{"formula": "CaMgTe2", "sg": "R-3m", "xc": "r2SCAN", "softest optical mode frequency at q = 0 (negative if unstable) [1/cm]": 80.28, "average linear thermal expansion coefficient at room temperature [10⁻⁶/K]": 17.14, "CTE perpendicular to c at room temperature [10⁻⁶/K]": 17.91, "linear thermal expansion coefficient parallel to the c axis at room temperature [10⁻⁶/K]": 15.60, "Grüneisen parameter at room temperature": 1.692, "Cp (300 K) [J/(mol K)]": 98.88}